First-principles data

Calculations on hexagonal Sc2Sn3Zr3 (P63/mcm) with r2SCAN (remark: the magnetic order is undecided) yield a magnetic moment of 0.0 μB per atom. With PBEsol, we obtain for orthorhombic B2Be2W3 (Immm) a coherence length without defects of 1106 nm, a product of λ and the phonons' mean square energy of 531 meV², a London penetration depth without defects of 45 nm and a logarithmic mean energy of the phonons that couple of 22.7 meV. Calculations on orthorhombic Na2Ni3S4 (Fmmm) with r2SCAN yield a formation energy of -0.7 eV per atom. With PET-MAD-S 1.6 (machine-learned potential), we obtain for hexagonal CRuZr2 (P63/mmc) a bulk modulus of 175 GPa.